{"formula": "ThRhSb", "sg": "F-43m, #216", "case": "P substituting for Sb (P_{Sb}), substitution level 1/8", "xc": "PBEsol", "substitution energy E_sub [eV]": 0.37}
{"formula": "C14H10CdN6S2", "sg": "P-1, #2", "xc": "r2SCAN+rVV10", "elastic constant C24 [GPa]": -0.2, "elastic constant C25 [GPa]": -2.2, "elastic constant C26 [GPa]": -1.0, "elastic constant C34 [GPa]": -0.8, "elastic constant C35 [GPa]": -0.3, "elastic constant C36 [GPa]": -2.9}
{"formula": "LaHfGa", "sg": "P4/nmm, #129", "xc": "r2SCAN", "mean-field ordering temperature [K]": 209, "energy span of the magnon dispersion [meV]": 333, "maximum magnon velocity [km s⁻¹]": 20}
{"formula": "Sc2Zn2Ga3", "sg": "Cmcm, #63", "xc": "r2SCAN", "reflectance at 450 nm [%]": 52, "reflectance at 550 nm [%]": 56, "reflectance at 633 nm [%]": 57, "reflectance at 650 nm [%]": 57}
{"formula": "Sc2RhAu", "sg": "P4/mmm, #123", "xc": "r2SCAN", "mean atomic volume [A^3/atom]": 18.0}
{"formula": "Ba6As3P (001)", "sg": "P21/c, #14", "case": "outermost layer half a layer of Ba2As2, subsurface 2 Ba, from the bulk band edges", "xc": "HSE06", "E_vac − E_CBM [eV]": 1.60}
{"formula": "LaPt4P6", "sg": "C2/c, #15", "xc": "r2SCAN", "principal EFG component Vzz at the La site [×10²¹ V/m²]": -5.64, "quadrupole asymmetry parameter for lanthanum": 0.06, "La quadrupolar coupling constant CQ (absolute value) [MHz]": 28.1, "position of the highest-frequency peak in the lanthanum NQR spectrum [MHz]": 6.01}
{"formula": "Ge4S2SeTe", "sg": "C2/m, #12", "case": "same cell size and shape as Sn4S2SeTe", "xc": "LDA", "theoretical bandgap energy [eV]": 0.25}
{"formula": "CsYZnSe3", "sg": "Cmcm, #63", "xc": "r2SCAN+rVV10", "constant-volume specific heat capacity at 298 K [J/g·K]": 0.275}
{"formula": "Zr2ZnAl", "sg": "I4/mmm", "xc": "r2SCAN", "PDOS(EF) of zirconium 4d orbitals per eV per atom of Zr": 1.21, "PDOS(EF) of zinc 3d orbitals per eV per atom of Zn": 0.015, "PDOS(EF) of aluminum 3p orbitals per eV per atom of Al": 0.31}
{"formula": "CdBe4Te5", "sg": "I-4m2, #119", "xc": "r2SCAN + spin-orbit coupling", "ratio of a-axis electrical conductivity to relaxation time at 900 K without doping [×10¹⁸ per Ω m s]": 5e-05}
{"formula": "sapphire (aluminum oxide)", "case": "Cl–Y complex (Cl_{O}–Y_{Al})", "xc": "PBE0", "Eb ((Cl_{O}–Y_{Al}) (q = +2) from Cl_{O} (q = +1) + Y_{Al} (q = +1), isolated defects minus complex) [eV]": 0.33, "Eb ((Cl_{O}–Y_{Al}) (q = +1) from Cl_{O} (q = +1) + Y_{Al} (q = 0), isolated defects minus complex) [eV]": 0.46}
{"formula": "rhombohedral Pd20Te7 (10-11)/orthorhombic Cu2MgSiS4 (110), lattice match 2", "xc": "r2SCAN+rVV10", "remark": "this method failed a lab check: work of separation", "work of separation [J m⁻²]": 0.752}
{"formula": "MgSi(BO3)2", "sg": "R-3, #148", "xc": "HSE06", "theoretical bandgap energy [eV]": 7.80}
{"formula": "BaYSe2F", "sg": "P4/mmm, #123", "case": "under biaxial strain of -3% in the (001) plane, other dimensions fixed", "xc": "rev-vdW-DF2", "energy relative to the unstrained structure [meV/atom]": 25.70, "direction-averaged in-plane stress σip (positive for tension) [GPa]": -5.412}
{"formula": "BaGeO3 (barium germanate)", "sg": "R-3, #148", "case": "biaxially strained by +1% in the (11-20) plane", "xc": "PBEsol", "remark": "without LO-TO splitting", "top zone-centre optical mode [1/cm]": 663}
{"formula": "K3Y3TiSe8", "sg": "R-3m, #166", "xc": "r2SCAN+rVV10", "selenium 4p band centre (filled states only, valence band top at zero) [eV]": -1.84}
{"formula": "LaNiO3", "sg": "Pm-3m, #221", "xc": "r2SCAN+U", "O 2p orbital occupancy per atom": 4.9, "occupied O 2p band center relative to the Fermi level [eV]": -3.07}
{"formula": "SrFePtO6", "sg": "P312", "xc": "r2SCAN + spin-orbit coupling", "magnetic anisotropy constant K [MJ/m³]": -8.68, "magnetic anisotropy energy (MAE) [meV per magnetic atom]": -6.5}
{"formula": "C4H18CaCl2O8", "sg": "C2/c, #15", "xc": "r2SCAN+rVV10", "energy above the convex hull [meV/atom]": 95, "cohesive energy [eV per atom]": 4.02, "mass density [g/cm³]": 1.70}
{"formula": "TiP-type hafnium phosphide", "xc": "r2SCAN + spin-orbit coupling", "remark": "The undoped crystal's own electrons and holes change the coefficient by 10 μV/K or more up to 10²¹ per cm³ at 300 K, up to 10²¹ at 600 K and up to 10²¹ at 900 K, and the second set's often at heavier doping and lower temperature too. Those values, of which some even have their sign reversed, hang on the overlap, and on giving electrons and holes the same relaxation time. r2SCAN can close a real gap", "Seebeck coefficient at zero doping and T = 600 K [μV/K]": -25, "Seebeck coefficient at zero doping and T = 900 K [μV/K]": -27}
{"formula": "KNaSmNbO5", "sg": "P4/nmm, #129", "xc": "r2SCAN", "O 2p orbital occupancy per atom": 5.0, "oxygen 2p band centre (filled states only, valence band top at zero) [eV]": -1.98}
{"formula": "Ba3As2P4O16", "sg": "C2/c", "case": "interstitial O", "xc": "HSE06", "remark": "further charges may be stable", "(0/-2) charge transition level above the VBM [eV]": 2.95, "(0/-2) charge transition level below the CBM [eV]": 3.22}
{"formula": "LaIn3", "sg": "Pm-3m", "xc": "r2SCAN", "ε′(633 nm)": -20, "imaginary part of the relative permittivity at 633 nm": 24}
{"formula": "orthorhombic chromium orthovanadate", "xc": "Boltzmann equation in the hybrid HSE06", "remark": "without scattering by spins", "highest-to-lowest directional ratio of lattice thermal conductivity κl at 300 K obtained by solving the BTE with HSE06": 1.12, "lattice contribution to the thermal conductivity at 300 K, minimized over direction (Boltzmann equation, HSE06 hybrid functional) [W/m·K]": 26.75, "average κL at 300 K (HSE06, BTE) [W/m·K]": 28.36, "directionally averaged HSE06 κL at 300 K with 50 nm grains [W/m·K]": 12.0}
{"formula": "high-temperature germanium(IV) sulfide", "case": "Co substituting for Ge (Co_{Ge}), on the 4e position, fractional coordinates 0.33, 0.15, 0.72", "xc": "r2SCAN+rVV10 with HSE06 band edges", "unpaired electron number in the q = +1 state": 0.00, "unpaired electron number in the q = 0 state": 3, "unpaired electron number in the q = -1 state": 4, "unpaired electron number in the q = -2 state": 3}
{"formula": "CdSc2Se4", "sg": "Fd-3m, #227", "xc": "r2SCAN+rVV10", "theoretical bandgap energy [eV]": 0.86}
{"formula": "brownmillerite barium indate", "case": "vacancy on the Ba sublattice (V_{Ba})", "xc": "r2SCAN with HSE06 band edges", "remark": "further charges may be stable", "spectral width of the emission at T = 300 K (e⁻ capture, initial q = -1) [eV]": 0.54}
{"formula": "huntite-type lanthanum iron borate", "xc": "r2SCAN+U", "mean Bader effective charge QB of La [e]": 2.25, "mean Bader effective charge QB of Fe [e]": 2.02, "mean Bader effective charge QB of B [e]": 2.42, "mean Bader effective charge QB of O [e]": -1.50}
{"formula": "GaAlSb2", "sg": "C222", "case": "Si substituting for Sb, 1 in 16", "xc": "HSE06", "remark": "doubtful: it includes the strain energy of another functional's geometry", "substitution energy E_sub [eV]": 0.60}
{"formula": "CaZn2In", "sg": "P4/mmm, #123", "xc": "HSE06", "softest optical mode frequency at q = 0 (negative if unstable) [1/cm]": 49.94}
{"formula": "1L-MoSe2 in contact with IrO2 (110)", "xc": "r2SCAN+rVV10 with HSE06 band edges", "remark": "this method failed a lab check: a barrier's change between two contacts, against spectra", "electron Schottky barrier [eV]": 1.474, "hole Schottky barrier [eV]": 0.331}